First-principles data

DFT (r2SCAN) run on LuPdAl [P-62m] finished: total magnetic moment per formula unit = 0.00 μB
DFT (r2SCAN) run on GeSi₂₉N₄₀ [Pm, #6] finished: net moment per formula unit = 0.00 μB
DFT (r2SCAN) run on MgBe(SO₄)₂ [P-4, #81] finished: net moment per formula unit = 0.00 μB
DFT-PBE run on tungsten oxytetrabromide (WOBr₄) [I4, #79] finished: net moment per formula unit = 0.00 μB
DFT (LDA) run on NiPt [P-6m2] finished: net moment per formula unit = 0.97 μB
r²SCAN+rVV10 run on K2HgTe2 [C2/m] finished: total magnetic moment = 0.00 μB/formula unit
DFT-PBEsol run on CsPtCu₅P₂ [P4/mmm, #123] finished: magnetic moment per formula unit = 0.00 μB
r²SCAN+rVV10 run on Cu₂Fe₂WS₅ [P-1, #2] finished: M_tot per f.u. = 0.00 μ_B
DFT (r2SCAN) run on RbSbBrF₃ [P-1, #2] finished: total magnetic moment per formula unit = 0.00 μB
r²SCAN+rVV10 run on In₂TeS₂ [R3m, #160] finished: total magnetic moment = 0.00 μB per formula unit
DFT-PBEsol run on HfTiV₄Mn₆ [I4/mmm, #139] (remark: another spin order may be lower) finished: total spin moment = 0.92 μB per formula unit
r²SCAN+U+rVV10 run on Na₂AgMnBr₆ [P1, #1] finished: magnetic moment = 4.0 μB/formula unit